Computed values

Formula & Symmetry & Case & Functional & Calculated VBM–CBM gap [eV] \\
\hline
triclinic NpMgEu$_2$O$_6$ & No. 2 & - & HSE06 & 0.1 \\
CdHgSe2 & Cm & (010) surface, 10.8 Å film & mBEEF & 1.1 \\
Rb2NaRuF6 & Fm-3m & - & HSE06 & 2.7 \\
monoclinic AcLaLi$_4$K$_2$As$_4$ & No. 12 & (001) biaxial strain, ε$_∥$ = +1%, ε$_⊥$ = 0 & TASK & 2.0 \\